| Formula | Symmetry | Case | expt. | Theory | Remark | Result |
|---|---|---|---|---|---|---|
| C7H5NO5Sr | P-1 | electrons | - | r2SCAN + spin-orbit coupling | The electrons are so heavy that they may hop rather than move in bands, which the calculation assumes | highest power factor normalised by the relaxation time at 300 K 4.2 ×10¹⁰ W/(m K² s); highest power factor normalised by the relaxation time at 600 K 4.5 ×10¹⁰ W/(m K² s); highest power factor normalised by the relaxation time at 900 K 4.8 ×10¹⁰ W/(m K² s) |
| orthorhombic LaIn | Cmcm, No. 63 | - | - | DFT-r2SCAN | - | DOS at EF 0.86 per eV per atom |
| InSiTe3 | - | two-dimensional crystal | - | DFT-r2SCAN | - | calculated bandgap energy 1.12 eV |
| tetragonal PdPt2Cu9 | P4/mmm, No. 123 | - | - | DFT-r2SCAN | - | intensity reflection coefficient at 450 nm 56 %; intensity reflection coefficient at 550 nm 62 %; intensity reflection coefficient at 633 nm 66 %; intensity reflection coefficient at 650 nm 67 % |
| Sc3MgN | Pm-3m | - | - | DFT-r2SCAN | - | bulk modulus 96 GPa |
| β-Ca3Al2N4 | - | - | - | DFT-r2SCAN | - | centroid of the Ca-projected phonon DOS 216 1/cm; centroid of the Al-projected phonon DOS 430 1/cm; centroid of the N-projected phonon DOS 477 1/cm |
| CsNaMnBr4 | P21/m | - | - | r2SCAN+U+rVV10 | - | net magnetic moment μ 0.00 μ_B/atom |
| trigonal InGaVF6 | P312, No. 149 | - | - | r2SCAN+U shifted to the HSE06 gap | - | long-wavelength limit of the optical refractive index n∞ 1.60; ion-clamped dielectric constant 2.55; index of refraction n for 589 nm light 1.63; Δn (long-wavelength limit) 0.014; birefringence at 589 nm 0.018; νd 26 |
| rhombohedral Gd2(C3H2O6)3·6H2O | R32, No. 155 | - | - | r2SCAN+rVV10 shifted to the HSE06 gap | - | photon energy at which the direct absorption coefficient reaches 1 μm⁻¹ 5.94 eV; calculated absorption edge offset above Eg 0.11 eV; photon energy at which the direct absorption coefficient reaches 10 μm⁻¹ 7.05 eV; linear absorption coefficient (direct transitions, 589 nm) 0.00 per μm; ideal PCE at 0.5 μm absorber thickness (direct transitions only) 0.0 % |
| orthorhombic Sc3RhCu | Cmcm, No. 63 | - | - | DFT-r2SCAN | - | mean atoms-in-molecules (AIM) basin volume for Sc 13.8 Å3; mean atoms-in-molecules (AIM) basin volume for Rh 29.4 Å3; mean atoms-in-molecules (AIM) basin volume for Cu 22.6 Å3 |
| Er5Si3 on Si(001), with segregated Ge | - | - | - | r2SCAN with HSE06 band edges | this method failed its lab check; 4f levels left out | electron barrier height 0.21 eV; hole barrier height 0.91 eV |
| a-(Hf0.61Si0.39)O2 | - | - | - | r2SCAN+rVV10 | a learned potential made the glass | high-frequency relative permittivity (ε∞) 3.52; static dielectric constant κ 13.1 |
| orthorhombic Y2Al3Si | Pmm2, No. 25 | - | - | DFT-r2SCAN | - | wavelength at the reflectance minimum 420 nm; reflectance at the dip 48 % |
| Chevrel-phase Mo3Te4 | - | uniaxial ε_[0001] = +2%, ε⊥ = 0 | unstrained Mo3Te4 (hR15, R-3): band gap 0 eV (a metal, no gap) | HISS | - | calculated bandgap energy 0.00 eV |
| cubic perovskite SrTiO3 | - | - | bulk modulus 173.3 GPa (cubic perovskite) | DFT-r2SCAN | - | bulk modulus 190 GPa |
| trigonal TaSeS | P-3m1, No. 164 | - | TaSeS (1T, P-3m1): band gap 0 eV (a metal, no gap) | r2SCAN+rVV10 | - | calculated bandgap energy 0.00 eV |